Q: What does LDA give for In2TeSe (R3m)?
A: The volume of the unit cell (hexagonal axes) is 374.5 Å³ and the number of atoms in the cell is 12.

Task: estimate the MACE-MPA-0 (machine-learned potential) result for NbRuMo (P3m1).
Answer: cell volume V (3 atoms) 47.95 Å³

Q: What does r2SCAN+rVV10 give for monoclinic InAlSnO$_{5}$ (P2$_{1}$/c)?
A: The conventional cell volume is 383.7 Å³ and the number of atoms in the cell is 32.

Task: estimate the PET-OMAD-S (machine-learned potential) result for monoclinic HfZrSn$_{2}$Se$_{8}$ (C2/m).
Answer: unit-cell volume 617.5 Å³, number of formula units Z 2 and volume per atom 25.73 Å³

Q: What does PET-OMat-S (machine-learned potential) give for cubic Ir$_{2}$AlGa (Fm$\bar{3}$m)?
A: The unit cell volume is 223.8 Å³ and the number of atoms in the cell is 16.

Q: What does PBE give for Zr3O (P6322)?
A: The unit cell volume is 144.1 Å³ and the number of formula units Z is 2.

Q: What does PET-MAD-S 1.6 (machine-learned potential) give for rhombohedral CdHgSe$_{2}$ (R3m)?
A: The volume of the conventional unit cell (hexagonal axes) is 704.0 Å³, the number of formula units Z is 6 and the volume per atom is 29.33 Å³.

Q: What does r2SCAN+D4 give for hexagonal molybdenum ditelluride?
A: The cell volume V is 155.3 Å³ and the number of formula units Z is 2.

Task: estimate the r2SCANh result for KSi2P3 (C2/c).
Answer: unit cell volume 2167 Å³ and number of formula units Z 16

Q: What does r2SCAN give for tetragonal ThMnGeO (P4/nmm)?
A: The unit-cell volume (Z = 2) is 141.7 Å³.

Task: estimate the PBEsol result for hexagonal Li$_{3}$Y$_{3}$AgCuZn (P$\bar{6}$).
Answer: unit cell volume 186.1 Å³ and number of formula units Z 1

Q: What does PBEsol give for delta-CsPbI3 (Pnma)?
A: The unit cell volume (20 atoms) is 868.8 Å³ and the volume per atom is 43.44 Å³.

Q: What does r2SCAN+rVV10 give for orthorhombic NaCa$_{2}$Ir$_{2}$O$_{7}$ (Cmc2$_{1}$)?
A: The volume of the unit cell is 566.4 Å³ and the number of atoms in the cell is 48.

Q: What does r2SCAN give for rhombohedral IrRh$_{2}$NiAl$_{4}$ (R$\bar{3}$m)?
A: The cell volume V (hexagonal axes) is 311.8 Å³ and the number of formula units Z is 3.

Q: What does HISS give for rhombohedral Cu$_{3}$Se$_{2}$ (R32)?
A: The conventional cell volume (hexagonal axes, 15 atoms) is 255.5 Å³ and the volume per atom is 17.03 Å³.

Task: estimate the r2SCAN result for Ba2CdP2 (Cmc21).
Answer: volume of the conventional unit cell (Z = 4) 615.6 Å³

Q: What does r2SCAN give for ErHfZnSi2 (Cmcm)?
A: The cell volume is 360.0 Å³, the number of formula units Z is 4 and the volume per atom is 18.00 Å³.

Task: estimate the r2SCAN+U result for monoclinic NiAl$_{2}$O$_{5}$ (C2/m).
Answer: volume of the unit cell 314.2 Å³ and number of formula units Z 4

Task: estimate the r2SCAN result for monoclinic Sn$_{3}$Se$_{2}$Te (C2/c).
Answer: cell volume 693.9 Å³ and number of atoms in the cell 24

Task: estimate the r2SCAN result for monoclinic Cu$_{2}$PtO$_{4}$ (C2/m).
Answer: unit cell volume 155.3 Å³ and number of formula units Z 2

Task: estimate the PET-OMat-S+D3(BJ) (machine-learned potential) result for cubic K$_{8}$SeS$_{3}$ (Pm$\bar{3}$m).
Answer: unit-cell volume 407.1 Å³, number of formula units Z 1 and volume per atom 33.93 Å³

Q: What does SevenNet-0 (machine-learned potential) give for orthorhombic NbVAsP (Imm2)?
A: The conventional cell volume (Z = 2) is 129.9 Å³.

Q: What does r2SCAN give for NiAs-type IrSn (P6$_{3}$/mmc)?
A: The cell volume V is 77.64 Å³ and the number of atoms in the cell is 4.

Q: What does MACE-MPA-0 (machine-learned potential) give for orthorhombic ZrMoSi$_{4}$C$_{6}$ (Pmm2)?
A: The conventional cell volume is 140.2 Å³ and the number of atoms in the cell is 12.